Calculated properties

r²SCAN gives Na₃CuTa₄O₁₂ in P4̄m2 an E_form of -2.7 eV per atom.
r2SCAN+rVV10 predicts that Tl2HfSnTe4 in P2/m has an E_form of -0.6 eV per atom.
r²SCAN gives Mg₂AgAl₃ in R3̄m an Ag-4d N(E_F) per eV per Ag atom of 0.068 and an Al-3p N(E_F) per eV per Al atom of 0.35.
r²SCAN predicts that Ca4Mg3Au in P4/mmm has an interband part of Im ε(ω) at a photon energy of 3 eV of 5.4 and an interband part of Im ε(ω) at a photon energy of 5 eV of 2.6.
r2SCAN+U and HSE06 gives Ca2CrVO7 in Cm (remark: signs depend on the cell's orientation) a piezoelectric constant e31 of 0.07 C/m², a piezoelectric constant e32 of -0.04 C/m², a piezoelectric constant e33 of -0.01 C/m² and a piezoelectric constant e35 of -0.01 C/m².
r2SCAN+rVV10 shifted to the HSE06 gap gives KLiSeCl₆ in P312 a refractive index in the long-wavelength limit of 2.03, a high-frequency dielectric constant of 4.12, a refractive index at 589 nm of 2.15, a zero-frequency electronic birefringence Δn(0) of 0.029, a birefringence at 589 nm of 0.043 and an Abbe's number of 11.
r²SCAN predicts that CsI2 in C2/m (+2.25% shear strain between [010] and [100]) has a softest optical mode frequency at q = 0 (negative if unstable) of 14.11 cm⁻¹, a direction-averaged optical dielectric constant of 4.058 and a polarization-averaged long-wavelength refractive index of 2.014.
r²SCAN gives Pd₁₂Ag₃Al in P4/mmm an interband part of Im ε(ω) at a photon energy of 3 eV of 9.3 and an interband part of Im ε(ω) at a photon energy of 5 eV of 4.8.
HSE06 gives the Mg_B-Hᵢ complex in h-boron nitride a binding energy (energy cost of separating the pair) for Fermi energy at the valence band edge of 1.35 eV, a binding energy (energy cost of separating the pair) for Fermi energy at mid-gap of 3.47 eV, a binding energy (energy cost of separating the pair) for Fermi energy at the conduction band edge of -0.32 eV and a binding energy (energy cost of separating the pair) for neutral pair from neutral constituents of 5.24 eV.
HSE06 predicts that In₄AlP₄Sb in Imm2 (uniaxially strained by +1.5% along [010]) has a maximum first-shell bond length around phosphorus of 2.580 angstrom and a ⟨ε_⊥⟩ of -0.415 %.
PBEsol predicts that SrRu₂Sb₂ in I4/mmm has a shear modulus of 47 GPa and a modulus of elasticity of 122 GPa.
r²SCAN predicts that BaSc2(P2O7)2 in P-1 has a modulus of the scandium nuclear quadrupole coupling e²Qq/h of 4.70 MHz and a highest ν_NQR(Sc) of 0.955 MHz.
HSE06 + SOC gives electrons in Ba5Cd2Sb4O2 in C2/m a thermopower S with 1e+18 carriers/cm³ at 900 K of -140 μV/K, a thermopower S with 1e+19 carriers/cm³ at 900 K of -235 μV/K and a thermopower S with 1e+20 carriers/cm³ at 900 K of -174 μV/K.
MACE-MPA-0 (machine-learned potential) predicts that LiFeN in Pmn21 has a softest optical mode frequency at q = 0 (negative if unstable) of 75.60 cm⁻¹.
r2SCAN with HSE06 band edges predicts that V_Ti in layered perovskite distrontium titanate has a triple donor level (+3/+2) above E_v of 0.71 eV, a triple donor level (+3/+2) below E_c of 2.81 eV, a double donor level (+2/+1) above E_v of 0.85 eV, a double donor level (+2/+1) below E_c of 2.67 eV and a donor level (+1/0) below E_c of 2.30 eV.
HSE06 gives C₁₂H₁₉N₃O₄ in Pc a calculated electronic band gap of 2.8 eV.